First-principles data

Crystal  Space group  Method  net magnetization [μ_B/atom]
Ti₃CoNi₂Ga₃  No. 190  r2SCAN  0.00
BaThN2  P63/mmc  r2SCAN  0.00